r²SCAN+rVV10 gives monolayer Bi2Te3 on RuO2(110) an unrelaxed interfacial cleavage energy of 0.539 J m-2, an interface distance d of 2.021 Å, a work function Φ of the contact of 5.496 eV and a vacuum level change (sheet-covered minus bare surface) of -0.781 eV.